Calculated properties

r²SCAN gives Sr$_2$BeReN$_4$ [No. 11] a states at Fermi level with spin-orbit coupling of 0.24 per eV per atom.
PET-MAD-S 1.6 (machine-learned potential) gives magnesium hexafluorostannate [No. 149] a bulk modulus of 54 GPa.